At the r2SCAN level, Sm4Si2O7Se3 [I41/amd] shows a formation energy of -3.10 eV per atom. According to r2SCAN, MnNi4Ga3 [R-3m] has a log moment slope with log volume of 0.49 and a hydrostatic bulk modulus of 169 GPa.